## orthorhombic Ti3Rh5 [Pbam]
the RPA on formation and cohesion (on r2SCAN's orbitals) results
E_coh (RPA): 6.03 eV atom⁻¹

## half-Heusler NbCoSb [F-43m]
the RPA on formation and cohesion (on r2SCAN's orbitals) results
E_coh (RPA): 4.90 eV atom⁻¹